First-principles data

At the r2SCAN level, Sc2Ir5BeB2 (P4/mbm) shows an area fraction of {001} facets in the Wulff shape of 0.7 %.